Computed values

- Li3 Pa1 S6 Sn2 [C2/m, No. 12]: r2SCAN meta-GGA E_hull 48 meV/atom, E_coh per atom 4.19 eV per atom, density 4.34 g/cm3, DFT+SOC formation energy -1.244 eV per atom
- Cu2 Na1 Se4 Ta1 [P-42m, No. 111]: r2SCAN+rVV10 E_hull 42 meV/atom, E_coh per atom 4.29 eV per atom, density 4.84 g/cm3, DFT+SOC formation energy -0.723 eV per atom
- Ni1 O12 Pu3 Tl2 [P-1, No. 2]: r2SCAN+U E_hull 212 meV/atom, density 7.54 g/cm3
- Ag1 Br8 Ga2 [C2/m, No. 12]: r2SCAN+rVV10 E_hull 4 meV/atom, E_coh per atom 2.66 eV per atom, density 4.15 g/cm3
- Ba1 H6 La1 Na1 [P3, No. 143]: r2SCAN meta-GGA E_hull 25 meV/atom, E_coh per atom 2.89 eV per atom, density 3.71 g/cm3
- Tl3RhF7 [P1]: r2SCAN+rVV10 E_hull 56 meV/atom, E_coh per atom 3.64 eV per atom, density 7.48 g/cm3, DFT+SOC formation energy -1.860 eV per atom
- Bi2P4O13 [C2/c]: r2SCAN meta-GGA E_hull 0.0 meV/atom, E_coh per atom 5.05 eV per atom, density 4.70 g/cm3, DFT+SOC formation energy -2.092 eV per atom
- Br1 Cu6 I1 O8 [Fm-3m, No. 225]: r2SCAN meta-GGA E_hull 6 meV/atom, E_coh per atom 3.67 eV per atom, density 6.01 g/cm3, DFT+SOC formation energy -0.625 eV per atom
- Na3VO4·3H2O [R3, No. 146]: r2SCAN meta-GGA E_hull 0.0 meV/atom, E_coh per atom 4.13 eV per atom, density 2.49 g/cm3
- C13H12Cl2O5 [P21, No. 4]: r2SCAN+rVV10 E_hull 246 meV/atom, E_coh per atom 4.90 eV per atom, density 1.69 g/cm3
- Ba2 Mn1 Te5 U1 [Cmc21, No. 36]: r2SCAN+rVV10 E_hull 9 meV/atom, E_coh per atom 4.35 eV per atom, density 6.24 g/cm3, DFT+SOC formation energy -1.411 eV per atom
- Sr3CaTi4O12 [C2]: r2SCAN meta-GGA E_hull 10 meV/atom, E_coh per atom 6.46 eV per atom, density 4.85 g/cm3
- Cs1 Ge1 K1 S3 [C2/m, No. 12]: r2SCAN+rVV10 E_hull 0.0 meV/atom, E_coh per atom 3.64 eV per atom, density 3.12 g/cm3
- C2H3K2O5P [P21/c, No. 14]: r2SCAN+rVV10 E_hull 105 meV/atom, E_coh per atom 4.76 eV per atom, density 2.30 g/cm3
- orthorhombic Tl2Cd2(SO4)3: r2SCAN meta-GGA E_hull 0.0 meV/atom, E_coh per atom 4.08 eV per atom, density 5.47 g/cm3, DFT+SOC formation energy -1.465 eV per atom
- Br8 Cu2 Mn1 [P-1, No. 2]: r2SCAN+U+rVV10 E_hull 67 meV/atom, density 4.53 g/cm3
- Cl6 In1 Li1 Sn2 [R3, No. 146]: r2SCAN+rVV10 E_hull 88 meV/atom, E_coh per atom 3.19 eV per atom, density 3.35 g/cm3, DFT+SOC formation energy -1.280 eV per atom
- Ca11 Mn2 N10 [Cm, No. 8]: r2SCAN meta-GGA E_hull 79 meV/atom, E_coh per atom 4.31 eV per atom, density 2.84 g/cm3
- Mn3 Ni1 O12 Y4 [P-1, No. 2]: r2SCAN+U E_hull 8 meV/atom, density 5.77 g/cm3
- Cd1 O1 S1 Sr1 [P63mc, No. 186]: r2SCAN meta-GGA E_hull 0.0 meV/atom, E_coh per atom 4.08 eV per atom, density 4.77 g/cm3
- Cs4 F12 Ga2 K1 Li1 [R-3m, No. 166]: r2SCAN meta-GGA E_hull 0.0 meV/atom, E_coh per atom 4.16 eV per atom, density 4.47 g/cm3
- Br6 Cs1 In3 Tl2 [C2/m, No. 12]: r2SCAN+rVV10 E_hull 38 meV/atom, E_coh per atom 2.86 eV per atom, density 5.79 g/cm3, DFT+SOC formation energy -0.968 eV per atom
- Ni1 O6 V2 [P-31m, No. 162]: r2SCAN+U E_hull 90 meV/atom, density 4.83 g/cm3
- Ag1 Au3 S2 [R-3m, No. 166]: r2SCAN+rVV10 E_hull 34 meV/atom, E_coh per atom 3.52 eV per atom, density 9.31 g/cm3, DFT+SOC formation energy -0.039 eV per atom
- Cl5 Li1 Pu1 Rb1 [C2/c, No. 15]: r2SCAN+rVV10 E_hull 66 meV/atom, E_coh per atom 3.92 eV per atom, density 3.52 g/cm3, DFT+SOC formation energy -2.313 eV per atom
- Cl9 Fe3 Na1 [Cc, No. 9]: r2SCAN+U+rVV10 E_hull 100 meV/atom, density 2.34 g/cm3
- Cs1 In1 O7 P2 [P21/c, No. 14]: r2SCAN meta-GGA E_hull 0.0 meV/atom, E_coh per atom 5.09 eV per atom, density 4.14 g/cm3
- Br2 Cl1 Cu4 I1 [I-42m, No. 121]: r2SCAN meta-GGA E_hull 50 meV/atom, E_coh per atom 2.94 eV per atom, density 5.24 g/cm3, DFT+SOC formation energy -0.338 eV per atom
- Fe1 O6 Ta1 Zn2 [P21/m, No. 11]: r2SCAN+U E_hull 85 meV/atom, density 7.38 g/cm3, DFT+SOC formation energy -2.155 eV per atom
- C8H20Cl4CuN2O4 [P21/c, No. 14]: r2SCAN+rVV10 E_hull 95 meV/atom, E_coh per atom 4.11 eV per atom, density 1.75 g/cm3
- Br1 I2 K5 O1 [Immm, No. 71]: r2SCAN+rVV10 E_hull 46 meV/atom, E_coh per atom 2.90 eV per atom, density 2.89 g/cm3, DFT+SOC formation energy -1.574 eV per atom
- tetragonal BaMoO4: r2SCAN meta-GGA E_hull 0.0 meV/atom, E_coh per atom 5.93 eV per atom, density 4.91 g/cm3; vs expt.: density 4.975 g/cm³ (298 K)